| Compound | Space group | Theory | Result |
|---|---|---|---|
| Li2Be2O3 | C2/m | PBEsol | unit cell volume 112.4 Å³; number of formula units Z 2; volume per atom 8.030 Å³ |
| inverse spinel copper(II) gallate | Imma | r²SCAN | unit cell volume 285.9 Å³; number of atoms in the cell 28 |
| Sb₅As₃ | R3m | SevenNet-l3i5 (machine-learned potential) | unit cell volume (hexagonal axes, 24 atoms) 688.7 Å³; volume per atom 28.70 Å³ |
| Ba3ZnO4 | Cmmm | LDA | unit cell volume (Z = 2) 292.6 Å³ |